Formula & Symmetry & Method & Result \\
\hline
AgI & No. 216 & RPBE & cell volume V 319.6 Å³; number of formula units Z 4 \\
UNI & No. 129 & vdW-DF2 & cell volume V (6 atoms) 161.1 Å³ \\
BeZn$_3$TeS$_3$ & No. 160 & DFT (PBEsol) & cell volume V (hexagonal axes, 24 atoms) 475.8 Å³ \\
Lu$_2$AsBi & No. 166 & DFT (PBEsol) & cell volume V (hexagonal axes) 302.4 Å³; number of formula units Z 3 \\
LaPdCd2 & Cmcm & r2SCAN meta-GGA & cell volume V (16 atoms) 371.8 Å³ \\
Hf$_2$Ti$_2$In & No. 71 & DFT (PBEsol) & cell volume V (10 atoms) 195.0 Å³; volume per atom 19.50 Å³ \\
Sr$_2$Sn$_2$Se$_3$Te$_3$ & No. 8 & DFT (PBE) & cell volume V 677.9 Å³; number of formula units Z 2; volume per atom 33.90 Å³ \\
Li$_2$TaNbO$_6$ & No. 38 & DFT-LDA & cell volume V 267.9 Å³; number of formula units Z 2; volume per atom 13.39 Å³ \\